Task: estimate the RPA@r2SCAN result for hexagonal zirconium monosulfide [P6₃/mmc] (remark: doubtful: it includes the strain energy of another functional's geometry).
Answer: relative energy vs. the P4/nmm polymorph -111.5 meV atom⁻¹